Cd2SSe (space group #156) by PET-OMat-S (machine-learned potential) -> unit cell volume (4 atoms) 112.0 Å³, volume per atom 28.00 Å³
σ-Ta2Al (space group P42/mnm) by PET-MAD (a learned potential that was trained on r2SCAN), at its own relaxed structure and not DFT's -> unit cell volume 508.5 Å³, number of atoms in the cell 30
Mg3CdZn2O6 (space group #156) by DFT-PBEsol -> unit-cell volume 120.6 Å³, number of formula units Z 1
Co2In3Si (space group #227) by DFT-PBE -> cell volume (96 atoms) 1556 Å³
Zn16Sn16BiAs8P23 (space group #3) by r2SCANh -> unit cell volume (64 atoms) 1501 Å³
Fe2CoPt (space group #65) by DFT-PBEsol -> cell volume V 97.94 Å³, number of atoms in the cell 8, volume per atom 12.24 Å³
Ga6P2AsSb3 (space group #156) by DFT-HSE06 -> unit cell volume (12 atoms) 298.2 Å³
SnSiSe3 (space group #148) by DFT (LDA) -> cell volume (hexagonal axes) 714.0 Å³, number of formula units Z 6